Simulation summary

TaNbMoAu (P4/nmm) by r2SCAN -> mass per unit volume 13.68 g/cm³, cohesive energy E_c 5.96 eV per atom, density of states at the Fermi level 0.798 per eV per atom
tetragonal AlCuHg₂Se₄ (I4̄) by HSE06 -> calculated smallest direct gap 0.88 eV, calculated band gap with SOC 0.79 eV
orthorhombic aluminum selenide (Imm2), (110) face, t_film = 14.5 Å by r2SCAN -> CBM depth below vacuum 3.79 eV
tetragonal AgRh₂Zn₃ (P4/mmm) by r2SCAN -> width of the energy range where the principal components of Re ε differ in sign 0.00 eV, mean imaginary dielectric constant ε₂ due to interband transitions at wavelengths of 800 to 2500 nm 26
tetragonal In₄LiPd₂ (P4/mmm) by r2SCAN -> formation enthalpy -0.51 eV per atom
Pt3IrO8 (P63mc) by HSE06 -> calculated smallest direct gap 1.51 eV
orthorhombic KMnScTe₃ (Cmcm) by r2SCAN+SOC -> magnetocrystalline anisotropy energy per unit volume 0.12 MJ/m³, magnetocrystalline anisotropy (MCA) 0.14 meV per magnetic atom
tetragonal Ba₂CuO₄Sc (P4/mmm) by r2SCAN -> electron Fröhlich parameter α_e 3.70, electron-polaron binding energy E_b 198 meV, electron effective mass including polaronic renormalisation 3.9 m₀, average LO phonon energy 51 meV
monoclinic F₄FeGe (C2/c) by r2SCAN+U+rVV10 -> effective hole mass along a direction tilted 3° from the normal to the b–c plane 5.1 m₀
ZrP2S7 (Fddd), (101) surface, ending in S over S by r2SCAN+rVV10 -> occupied surface-state energy relative to the VBM 0.26 eV, average surface stress (f_xx + f_yy)/2 (positive in tension) 0.0 N/m
rhombohedral Nb₃Pt₂V₃ (R32) by r2SCAN -> electronic density of states N(E_F) with SO coupling 0.89 per eV per atom, cohesive energy per atom with spin-orbit coupling (SOC) 5.86 eV per atom
SrCa2CdF8 (Pmmm) by r2SCAN -> Bader partial charge averaged over Sr sites 1.71 e, Bader partial charge averaged over Ca sites 1.70 e, Bader partial charge averaged over Cd sites 1.53 e, Bader partial charge averaged over F sites -0.83 e
hexagonal CaSb₄TeY₄ (P6₃mc) by r2SCAN -> cell volume per atom 30.6 A^3/atom
rhombohedral F₃₀SSr₇Y₆ (R3̄) by r2SCAN -> electron density-of-states effective mass 19 m₀, effective density of states at the conduction band edge at 300 K 2e+21 cm^-3, energy separation between the two lowest conduction bands 0.00 eV, density of states effective mass of holes 26 m₀, VB effective density of states at 300 K 3.3e+21 cm^-3, energy separation between the two highest valence bands 0.00 eV
triclinic C₁₆H₂₄Mn₃N₂₂O₁₀ (P1̄) by r2SCAN+rVV10 -> distance to the convex hull 265 meV/atom, cohesive energy E_c 4.62 eV per atom, mass per unit volume 1.93 g/cm³
orthorhombic CoInSc (Cmcm) by r2SCAN -> ω_p 3.67 eV, root-mean-square Fermi velocity 5.34 ×10⁵ m/s, ρλ 20.5 ×10⁻¹⁶ Ω m², smallest principal plasma frequency 3.41 eV, plasma frequency along the direction where it is highest 3.94 eV, best-axis ρλ 17.6 ×10⁻¹⁶ Ω m²
rhombohedral GaPdSr₂ (R3m) by Meep, on r2SCAN -> WGP extinction ratio at 365 nm 10.7 dB, wire-grid polarizer transmittance at 365 nm 55 %
triclinic C₆H₄ClNO₂ (P1) by r2SCAN+D3(BJ) (remark: without LO-TO splitting) -> highest Γ-point phonon frequency 3221 cm^-1
orthorhombic KO₆Se₂Y (Pnma) by r2SCAN -> static dielectric constant 8.5
monoclinic hafnium disulfide (P2₁/m), p-type conduction by HSE06+SOC -> thermopower S with 1e+18 carriers/cm³ at 300 K 510 uV/K, thermopower S with 1e+19 carriers/cm³ at 300 K 315 uV/K, thermopower S with 1e+20 carriers/cm³ at 300 K 146 uV/K, thermopower S with 1e+21 carriers/cm³ at 300 K 69 uV/K
tetragonal Al₂GaN₄Sc (P4mm), under an applied pressure of 6 GPa by MS0 -> cell volume per atom 9.3 A^3/atom
monoclinic ordered Zr₀.₅Ti₁.₅B (Cm) by OFR2 -> N(E) within ~0.4 eV of E_F 0.822 states/eV per atom
MnAs2S4 (C2/m), at 300 K by r2SCAN+rVV10 -> frequency at which the normalised accumulated lattice thermal conductivity for 100 nm crystallites reaches 50% 54 cm^-1, frequency at which the normalised accumulated lattice thermal conductivity for 100 nm crystallites reaches 90% 159 cm^-1
monoclinic cesium dihydrogen phosphate (P2₁/m) by r2SCAN -> effective mass m_n* for electrons 9° away from [101̄] 0.46 m₀, conduction-band effective mass normal to that direction 0.49 m₀
CoZr3S6 (R-3) by r2SCAN -> average Bader volume of Co 11.2 Å3, average Bader volume of Zr 12.6 Å3, average Bader volume of S 24.9 Å3
orthorhombic Cd₂InNaS₂Se₂ (Fmm2) by HSE12 -> calculated band-gap energy 2.49 eV
orthorhombic AsInS₃ (Pnma) by HSE06 -> calculated smallest direct gap 1.72 eV, calculated band gap with SOC 1.65 eV
calcium metasilicate-walstromite, native Ca interstitial by r2SCAN with HSE06 band edges (remark: further charges may be stable) -> (2+/1+) level relative to the valence band maximum 4.85 eV, (2+/1+) level's depth below the conduction band minimum 1.74 eV, (1+/0) level relative to the valence band maximum 6.06 eV, (1+/0) level's depth below the conduction band minimum 0.53 eV
cubic AuNSc₃ (Pm3̄m) by r2SCAN -> distance between the nearest scandium and nitrogen atoms 2.19 angstrom, distance between the nearest scandium and gold atoms 3.10 angstrom
KPt2S3 (R-3m) by r2SCAN -> distance between the nearest platinum and sulfur atoms 2.34 angstrom, distance between the nearest potassium and sulfur atoms 3.30 angstrom
tetragonal TaNi₂(110)/orthorhombic HfGeTe₄(010) by r2SCAN+rVV10 -> shortest film–substrate distance 2.48 angstrom, interface dipole potential step ΔV 0.53 eV
orthorhombic C₁₂Mo₄Re₃W₅ (Amm2) by r2SCAN -> mass per unit volume 13.53 g/cm³, decomposition energy ΔE_d (compound minus competing phases) 13 meV/atom, cohesive energy E_c 7.48 eV per atom, density of states at the Fermi level 0.18 per eV per atom